Simulation summary

At the PET-OMAD-S (machine-learned potential) level, TaMo3C2N2 in P-6m2, No. 187 shows a volume of the unit cell of 81.88 Å³, a number of formula units Z of 1 and a volume per atom of 10.23 Å³.

According to r2SCAN, YUS3 in Pnma, No. 62 has a volume of the unit cell of 446.2 Å³ and a number of atoms in the cell of 20.